Calculated properties

crystal & symmetry & case & theory & remark & defect formation enthalpy ΔHf [eV] \\
\hline
ordered Hf0.5Zr1.5N & Cmmm, orthorhombic & neutral Vac_{N} (site 1 of 3), 24-atom cell, from the pure elements & DFT-HSE06 & doubtful: it includes the strain energy of another functional's geometry & 4.22 \\
Y4C7 & P2_1/c, monoclinic & neutral Vac_{C}, site 4e at 0.41 0.1 0.64, C-rich & DFT-r2SCAN & - & 1.27 \\
BaAg2SnS4 & I222, orthorhombic & neutral Vac_{Ba}, Ba-rich & DFT-r2SCAN & - & 5.46 \\
YRh4NiGa2 & P4/mmm, tetragonal & neutral Rh_{Ni}, 32-atom cell, from the pure elements & r2SCAN+rVV10 & doubtful: it includes the strain energy of another functional's geometry & 0.65 \\